Simulation summary

* Zn$_{4}$Y$_{3}$Ge$_{4}$ (No. 71): DFT (r2SCAN) electronic density of states at the Fermi level N(E$_{F}$) 0.25 per eV per atom
* Al$_{3}$PtZr$_{3}$Ge$_{2}$ (No. 189): DFT (r2SCAN) Drude plasma energy ħΩ_p 2.84 eV, v$_{F}$,rms 3.04 ×10⁵ m/s, bulk resistivity × electron mean free path 21.9 ×10⁻¹⁶ Ω m², ħω_p,min 1.97 eV, largest principal value of ω$_{p}$ 3.19 eV, resistivity scaling figure of merit ρλ for the best axis 18.0 ×10⁻¹⁶ Ω m²
* NiTaO4 (Cmmm): DFT (r2SCAN) largest site-resolved magnetic moment 0.88 Bohr magnetons, magnetisation μ$_{0M}$ 0.00 T, E(lowest non-FM order) − E(FM) -23 meV per magnetic atom
* Mg2Cd2SSe3 (P3m1), -1% biaxial strain in the (11-20) plane: DFT (r2SCAN) softest optical mode frequency at q = 0 (negative if unstable) 30.38 cm⁻¹, average electronic part of the relative permittivity 5.003, n$_{avg}$ (long-wavelength limit, mean over directions) 2.237
* CaLa5Y6 (C2/m): DFT (r2SCAN) elastic modulus c$_{44}$ 26.0 GPa, elastic modulus c$_{55}$ 22.6 GPa, elastic modulus c$_{66}$ 15.0 GPa, elastic modulus c$_{15}$ 3.1 GPa, elastic modulus c$_{25}$ 8.3 GPa, elastic modulus c$_{35}$ -11.2 GPa
* CaYCuTe2Se (Cmcm): r2SCAN+rVV10 hole effective mass along the c axis 0.36 m₀, effective hole mass parallel to b 0.78 m₀, hole eff. mass (a direction) 0.80 m₀
* Na6SrCl8 (Fm-3m): hybrid DFT (HSE06) computed VBM–CBM gap 6.59 eV
* AuAgCs$_{2}$H$_{6}$ (No. 139): DFT (r2SCAN) energy separation between the two highest valence bands 1.00 eV
* YPbKCl$_{6}$ (No. 163): r2SCAN+rVV10 formation energy from the elements -2.19 eV atom⁻¹
* R3m NiS(11-20) on P63/mmc Ru(10-10): r2SCAN+rVV10 interfacial work of separation 3.20 J/m^2, minimum distance across the interface d$_{min}$ 2.23 angstrom, contact potential difference Φ(NiS) − Φ(Ru) 0.763 eV
* hexagonal Ta$_{2}$AlC(0001) contact on hexagonal GaS(0001): r2SCAN+rVV10 with HSE06 band edges (remark: this method failed a lab check: a barrier's change between two metals on one substrate) φ$_{Bn}$ 1.56 eV, φ$_{Bp}$ 0.720 eV
* La3AgO6 (P2/m): DFT (r2SCAN) elastic modulus c$_{44}$ 14.5 GPa, elastic modulus c$_{55}$ 72.5 GPa, elastic modulus c$_{66}$ 48.7 GPa, elastic modulus c$_{15}$ -12.0 GPa, elastic modulus c$_{25}$ -10.4 GPa, elastic modulus c$_{35}$ -30.5 GPa
* NiPt6Sb (Fmmm): DFT (r2SCAN) Fermi-level DOS projected onto Ni 3d orbitals (per eV per Ni atom) 1.63, Fermi-level DOS projected onto Pt 5d orbitals (per eV per Pt atom) 0.78, Fermi-level DOS projected onto Sb 5s orbitals (per eV per Sb atom) 0.079, Fermi-level DOS projected onto Sb 5p orbitals (per eV per Sb atom) 0.18
* SnV$_{2}$ (No. 139): DFT (r2SCAN) elastic modulus c$_{11}$ 200 GPa, elastic modulus c$_{12}$ 60.3 GPa, elastic modulus c$_{13}$ 71.9 GPa, elastic modulus c$_{33}$ 231 GPa, elastic modulus c$_{44}$ 102 GPa, elastic modulus c$_{66}$ 92.3 GPa
* Sn$_{2}$SSe$_{3}$ (No. 8), Cm configuration, 46% heteroatomic pairs: optB88-vdW (remark: doubtful: it includes the strain energy of another functional's geometry) total energy minus that of the Cm configuration in which 50% of pairs are unlike 0.154 meV/atom
* GaSc$_{2}$N$_{3}$ (No. 139), (001)-plane biaxial strain: +2%, cell clamped out of plane: DFT (r2SCAN) strain energy 12.18 meV/atom, mean biaxial stress (tension positive) 8.483 GPa
* C$_{24}$H$_{22}$CuN$_{4}$O$_{8}$ (No. 2): hybrid DFT (HSE06) max abs(m) in Cu atomic spheres 0.72 Bohr magnetons
* LiTi$_{2}$ (No. 139): r2SCAN+SOC formation energy from the elements 0.15 eV atom⁻¹
* rhombohedral Sc₂Au₄ZnSn (R3̄m): DFT (r2SCAN) lightness (L*) 81, CIELAB red-green coordinate a* 3, CIELAB yellow-blue coordinate b* 9, CIELAB chroma 9
* rhombohedral MgPdF$_{6}$(0001) on trigonal AlAsO$_{4}$(0001): r2SCAN+rVV10 interfacial work of separation 1.32 J/m^2, minimum distance across the interface d$_{min}$ 1.80 angstrom, interface dipole -0.141 eV
* CeSrI$_{4}$ (010) (No. 15), outermost layer 2 I, subsurface Sr: DFT (r2SCAN) surface formation energy 0.12 J/m^2
* Dy2ReC2 (Pnma): DFT (r2SCAN) D(E$_{F}$) with spin-orbit interaction 0.38 per eV per atom
* CuYCaS$_{3}$ (No. 63): r2SCAN with spin–orbit coupling r2SCAN+SOC band gap 1.53 eV
* GaInZnTe$_{2}$S$_{2}$ (No. 1): r2SCAN+rVV10 electron effective mass at 11° from [01$\bar{1}$] 0.15 m₀, electron effective mass m$_{e}$* at 22° from a 0.19 m₀, electron mass 23° off the ab-plane normal 0.29 m₀
* trigonal GeO$_{2}$(10$\bar{1}$0) on monolayer MoS$_{2}$: r2SCAN+rVV10 (remark: an idealized interface; this method failed its lab check) inverse interfacial capacitance density at fixed ionic positions 8.9 m²/F, ΔEOT (frozen ions) 3.1 angstrom
* Dy3S2Cl5 (Pnma): DFT (r2SCAN) electric field gradient (EFG) V$_{zz}$ at sulfur nuclei 1.51 ×10²¹ V/m², sulfur electric field gradient (EFG) asymmetry parameter 0.35, S quadrupolar coupling magnitude 2.53 MHz, max. NQR freq. (S) 1.29 MHz
* AlInTi$_{2}$ (No. 123): hybrid DFT (HSE06) c$_{33}$ 190.1 GPa, c$_{44}$ 97.01 GPa, Hill-averaged Poisson ratio 0.229, isotropic aggregate V$_{P}$ 6.175 km s⁻¹, transverse sound velocity v$_{t}$ of the polycrystalline aggregate 3.661 km s⁻¹, Θ$_{D}$ (elastic) 465.8 K
* SnGeSe$_{2}$ (010) (No. 26), outermost layer Sn, subsurface 2 Se: r2SCAN+rVV10 mean in-plane tensile surface stress 0.5 N/m
* Au$_{3}$Ag$_{4}$Pt$_{2}$ (No. 2): DFT (r2SCAN) mean ε2 over 800–2500 nm (interband only, no Drude term) 25
* C$_{4}$H$_{11}$NO$_{2}$S (No. 31): r2SCAN+rVV10 electric field gradient (EFG) V$_{zz}$ at oxygen nuclei 12.2 ×10²¹ V/m², oxygen electric field gradient (EFG) asymmetry parameter 0.14, O quadrupolar coupling magnitude 7.56 MHz, max. NQR freq. (O) 2.26 MHz, electric field gradient (EFG) V$_{zz}$ at nitrogen nuclei -8.81 ×10²¹ V/m², nitrogen electric field gradient (EFG) asymmetry parameter 0.42
* C9H4N3OSTl (P21/c): r2SCAN+rVV10 electron effective mass along b 2.4 m₀, electron mass 3° off the ab-plane normal 6.9 m₀, electron effective mass m$_{e}$* at 3° from a 45 m₀
* Pa-3 PdAs2(110) on P4/nmm LaOF(100), fit 4: r2SCAN+rVV10 minimum distance across the interface d$_{min}$ 2.20 angstrom, interface dipole 1.84 eV